Within r²SCAN, ordered Hf0.8Ti0.2Zn (P4/mmm) is found to have a number of electrons in occupied 5d states per Hf atom of 3.6, an occupied Hf 5d band center relative to the Fermi level of -1.97 eV, a number of electrons in occupied 3d states per Ti atom of 3.2, an occupied Ti 3d band center relative to the Fermi level of -1.42 eV, a number of electrons in occupied 3d states per Zn atom of 9.9 and an occupied Zn 3d band center relative to the Fermi level of -7.42 eV.
Within r2SCAN+rVV10, K2CeYSe4 (P2/m) is found to have a number of electrons in occupied 3p states per K atom of 6.0, a DOS-weighted average of E − E_VBM over occupied K 3p states of -14.47 eV, a number of electrons in occupied 5d states per Ce atom of 1.7, a number of electrons in occupied 4f states per Ce atom of 1.2, a DOS-weighted average of E − E_VBM over occupied Ce 4f states of -0.27 eV and a number of electrons in occupied 4d states per Y atom of 1.7.
Within r2SCAN+rVV10, CNS3BrAsF6 (P-1) is found to have a number of electrons in occupied 2p states per C atom of 2.1, a DOS-weighted average of E − E_VBM over occupied C 2p states of -5.82 eV, a number of electrons in occupied 4s states per As atom of 0.6, a DOS-weighted average of E − E_VBM over occupied As 4s states of -11.34 eV, a number of electrons in occupied 4p states per As atom of 0.9 and a DOS-weighted average of E − E_VBM over occupied As 4p states of -7.58 eV.
Within r²SCAN, Sc3Mg2Cu intermetallic (P4/mmm) is found to have a number of electrons in occupied 3d states per Sc atom of 2.0, an occupied Sc 3d band center relative to the Fermi level of -1.32 eV, a number of electrons in occupied 3d states per Cu atom of 9.7 and an occupied Cu 3d band center relative to the Fermi level of -3.49 eV.
Within r²SCAN, the neodymium ruthenium germanide NdRuGe (P4/nmm) is found to have a number of electrons in occupied 4p states per Ge atom of 2.8 and an occupied Ge 4p band center relative to the Fermi level of -3.03 eV.
Within r²SCAN, the bismuth zinc scandium oxide BiZn2ScO6 (R3) is found to have a number of electrons in occupied 6s states per Bi atom of 1.0, a DOS-weighted average of E − E_VBM over occupied Bi 6s states of -8.88 eV, a number of electrons in occupied 6p states per Bi atom of 1.1, a DOS-weighted average of E − E_VBM over occupied Bi 6p states of -4.23 eV, a number of electrons in occupied 3d states per Zn atom of 9.9 and a DOS-weighted average of E − E_VBM over occupied Zn 3d states of -4.19 eV.
Within r²SCAN, PrCdTl intermetallic (P6_3/mmc) is found to have a number of electrons in occupied 6p states per Tl atom of 2.8 and an occupied Tl 6p band center relative to the Fermi level of -1.82 eV.
Within r2SCAN+rVV10, C16H20FeLiN (P-1) is found to have a number of electrons in occupied 1s states per H atom of 0.7 and a DOS-weighted average of E − E_VBM over occupied H 1s states of -6.45 eV.
Within r²SCAN, AmAlTeO6 (P-31c) is found to have a number of electrons in occupied 5s states per Te atom of 0.7, a DOS-weighted average of E − E_VBM over occupied Te 5s states of -10.96 eV, a number of electrons in occupied 5p states per Te atom of 1.3, a DOS-weighted average of E − E_VBM over occupied Te 5p states of -7.09 eV, a number of electrons in occupied 2p states per O atom of 5.0 and a DOS-weighted average of E − E_VBM over occupied O 2p states of -4.24 eV.
C15H12N4O4S (P-1) was studied in r2SCAN+rVV10, where its number of electrons in occupied 2p states per C atom equals 2.7, its DOS-weighted average of E − E_VBM over occupied C 2p states equals -5.04 eV, its number of electrons in occupied 1s states per H atom equals 0.7, its DOS-weighted average of E − E_VBM over occupied H 1s states equals -6.20 eV, its number of electrons in occupied 2p states per O atom equals 4.5 and its DOS-weighted average of E − E_VBM over occupied O 2p states equals -3.72 eV.
the tantalum phosphide Ta5P4 (I4/m) was studied in r²SCAN, where its number of electrons in occupied 5d states per Ta atom equals 4.1, its occupied Ta 5d band center relative to the Fermi level equals -2.79 eV, its number of electrons in occupied 3p states per P atom equals 3.6 and its occupied P 3p band center relative to the Fermi level equals -3.85 eV.
Within r2SCAN+rVV10, C10H8Cl2N2O2 (Cc) is found to have a number of electrons in occupied 2p states per C atom of 2.6, a DOS-weighted average of E − E_VBM over occupied C 2p states of -5.00 eV, a number of electrons in occupied 1s states per H atom of 0.6, a DOS-weighted average of E − E_VBM over occupied H 1s states of -5.86 eV, a number of electrons in occupied 2p states per O atom of 4.7 and a DOS-weighted average of E − E_VBM over occupied O 2p states of -2.49 eV.
Ag6ClF5 (C2/m) was studied in r²SCAN, where its number of electrons in occupied 4d states per Ag atom equals 9.9, its DOS-weighted average of E − E_VBM over occupied Ag 4d states equals -1.74 eV, its number of electrons in occupied 3p states per Cl atom equals 5.5, its DOS-weighted average of E − E_VBM over occupied Cl 3p states equals -3.85 eV, its number of electrons in occupied 2p states per F atom equals 5.7 and its DOS-weighted average of E − E_VBM over occupied F 2p states equals -4.06 eV.
the strontium nickel indium oxide Sr3NiInO6 (P2_1/c) was studied in r2SCAN+U, where its number of electrons in occupied 3d states per Ni atom equals 8.1, its DOS-weighted average of E − E_VBM over occupied Ni 3d states equals -3.43 eV, its number of electrons in occupied 5s states per In atom equals 0.6, its DOS-weighted average of E − E_VBM over occupied In 5s states equals -5.17 eV, its number of electrons in occupied 5p states per In atom equals 0.7 and its DOS-weighted average of E − E_VBM over occupied In 5p states equals -3.14 eV.
Within r2SCAN+U, K2U3TaO12 (C2/m) is found to have a number of electrons in occupied 3p states per K atom of 6.0, a DOS-weighted average of E − E_VBM over occupied K 3p states of -13.18 eV, a number of electrons in occupied 6d states per U atom of 1.6, a DOS-weighted average of E − E_VBM over occupied U 6d states of -4.00 eV, a number of electrons in occupied 5f states per U atom of 2.4 and a DOS-weighted average of E − E_VBM over occupied U 5f states of -2.45 eV.
Within r²SCAN, Ti2TaRh5 intermetallic (Pbam) is found to have a number of electrons in occupied 3d states per Ti atom of 2.7, an occupied Ti 3d band center relative to the Fermi level of -2.86 eV, a number of electrons in occupied 5d states per Ta atom of 3.7, an occupied Ta 5d band center relative to the Fermi level of -3.84 eV, a number of electrons in occupied 4d states per Rh atom of 8.3 and an occupied Rh 4d band center relative to the Fermi level of -3.29 eV.
Within r²SCAN, La4Pd2N (C2/m) is found to have a number of electrons in occupied 5d states per La atom of 1.9, an occupied La 5d band center relative to the Fermi level of -1.90 eV, a number of electrons in occupied 4f states per La atom of 0.2, an occupied La 4f band center relative to the Fermi level of -2.00 eV, a number of electrons in occupied 4d states per Pd atom of 9.2 and an occupied Pd 4d band center relative to the Fermi level of -3.27 eV.
Within r²SCAN, the potassium beryllium phosphide KBeP (C2/m) is found to have a number of electrons in occupied 3p states per K atom of 6.0, a DOS-weighted average of E − E_VBM over occupied K 3p states of -14.25 eV, a number of electrons in occupied 3p states per P atom of 4.1 and a DOS-weighted average of E − E_VBM over occupied P 3p states of -1.80 eV.
Within r²SCAN, the europium tin oxide Eu2SnO4 (Pbam) is found to have a number of electrons in occupied 5p states per Sn atom of 0.9, an occupied Sn 5p band center relative to the Fermi level of -6.79 eV, a number of electrons in occupied 2p states per O atom of 4.9 and an occupied O 2p band center relative to the Fermi level of -5.28 eV.
Within r²SCAN, dicobalt triselenide (R-3c) is found to have a number of electrons in occupied 3d states per Co atom of 7.8, an occupied Co 3d band center relative to the Fermi level of -2.11 eV, a number of electrons in occupied 4p states per Se atom of 4.4 and an occupied Se 4p band center relative to the Fermi level of -4.13 eV.
Within r²SCAN, TaV2Mo2 (R-3m) is found to have a number of electrons in occupied 5d states per Ta atom of 4.0, an occupied Ta 5d band center relative to the Fermi level of -2.24 eV, a number of electrons in occupied 3d states per V atom of 3.8, an occupied V 3d band center relative to the Fermi level of -1.43 eV, a number of electrons in occupied 4d states per Mo atom of 5.4 and an occupied Mo 4d band center relative to the Fermi level of -2.17 eV.
the rubidium telluride RbTe6 (C2/c) was studied in r2SCAN+rVV10, where its number of electrons in occupied 4p states per Rb atom equals 6.0, its occupied Rb 4p band center relative to the Fermi level equals -11.45 eV, its number of electrons in occupied 5s states per Te atom equals 1.9, its occupied Te 5s band center relative to the Fermi level equals -11.37 eV, its number of electrons in occupied 5p states per Te atom equals 4.1 and its occupied Te 5p band center relative to the Fermi level equals -2.98 eV.
Within r²SCAN, LaPd5In2 (Immm) is found to have a number of electrons in occupied 5d states per La atom of 2.1, an occupied La 5d band center relative to the Fermi level of -3.05 eV, a number of electrons in occupied 4f states per La atom of 0.2, an occupied La 4f band center relative to the Fermi level of -2.62 eV, a number of electrons in occupied 4d states per Pd atom of 9.3 and an occupied Pd 4d band center relative to the Fermi level of -3.01 eV.
LaHf2Fe9 intermetallic (R-3m) was studied in r²SCAN, where its number of electrons in occupied 5d states per La atom equals 2.8, its occupied La 5d band center relative to the Fermi level equals -2.55 eV, its number of electrons in occupied 4f states per La atom equals 0.3, its occupied La 4f band center relative to the Fermi level equals -1.58 eV, its number of electrons in occupied 5d states per Hf atom equals 3.1 and its occupied Hf 5d band center relative to the Fermi level equals -2.32 eV.
Within r²SCAN, the barium tin germanide Ba2Sn2Ge (C2/m) is found to have a number of electrons in occupied 4s states per Ge atom of 1.6, an occupied Ge 4s band center relative to the Fermi level of -8.47 eV, a number of electrons in occupied 4p states per Ge atom of 3.1 and an occupied Ge 4p band center relative to the Fermi level of -3.06 eV.
Within r²SCAN, Sc2VNi9 intermetallic (P4/mmm) is found to have a number of electrons in occupied 3d states per Sc atom of 2.1, an occupied Sc 3d band center relative to the Fermi level of -2.55 eV, a number of electrons in occupied 3d states per V atom of 3.9, an occupied V 3d band center relative to the Fermi level of -2.78 eV, a number of electrons in occupied 3d states per Ni atom of 8.9 and an occupied Ni 3d band center relative to the Fermi level of -1.94 eV.
Within r²SCAN, V5CrRu6 intermetallic (Cmmm) is found to have a number of electrons in occupied 3d states per V atom of 3.8, an occupied V 3d band center relative to the Fermi level of -2.78 eV, a number of electrons in occupied 3d states per Cr atom of 4.9, an occupied Cr 3d band center relative to the Fermi level of -2.28 eV, a number of electrons in occupied 4d states per Ru atom of 7.3 and an occupied Ru 4d band center relative to the Fermi level of -3.49 eV.
the copper tin sulfide Cu4SnS4 (P2_1/c) was studied in r²SCAN, where its number of electrons in occupied 3d states per Cu atom equals 9.7, its DOS-weighted average of E − E_VBM over occupied Cu 3d states equals -2.28 eV, its number of electrons in occupied 5s states per Sn atom equals 1.3, its DOS-weighted average of E − E_VBM over occupied Sn 5s states equals -8.74 eV, its number of electrons in occupied 5p states per Sn atom equals 1.9 and its number of electrons in occupied 3p states per S atom equals 4.8.
NdCuGe2 (Cmcm) was studied in r²SCAN, where its number of electrons in occupied 5d states per Nd atom equals 2.3, its occupied Nd 5d band center relative to the Fermi level equals -2.77 eV, its number of electrons in occupied 3d states per Cu atom equals 9.7, its occupied Cu 3d band center relative to the Fermi level equals -3.90 eV, its number of electrons in occupied 4s states per Ge atom equals 1.4 and its occupied Ge 4s band center relative to the Fermi level equals -9.05 eV.
Within r²SCAN, the tantalum cobalt indium antimonide Ta2Co2InSb (I-42d) is found to have a number of electrons in occupied 5d states per Ta atom of 4.0, a DOS-weighted average of E − E_VBM over occupied Ta 5d states of -2.06 eV, a number of electrons in occupied 3d states per Co atom of 8.0, a DOS-weighted average of E − E_VBM over occupied Co 3d states of -1.65 eV, a number of electrons in occupied 5s states per In atom of 1.1 and a DOS-weighted average of E − E_VBM over occupied In 5s states of -6.11 eV.
Sc5Ni2PtIn2 intermetallic (P4/mbm) was studied in r²SCAN, where its number of electrons in occupied 3d states per Sc atom equals 1.9, its occupied Sc 3d band center relative to the Fermi level equals -2.11 eV, its number of electrons in occupied 3d states per Ni atom equals 8.9, its occupied Ni 3d band center relative to the Fermi level equals -2.38 eV, its number of electrons in occupied 5d states per Pt atom equals 9.0 and its occupied Pt 5d band center relative to the Fermi level equals -3.91 eV.
Within r2SCAN+rVV10, AuAsTe (P-1) is found to have a number of electrons in occupied 5s states per Te atom of 1.9, an occupied Te 5s band center relative to the Fermi level of -11.75 eV, a number of electrons in occupied 5p states per Te atom of 4.2 and an occupied Te 5p band center relative to the Fermi level of -3.49 eV.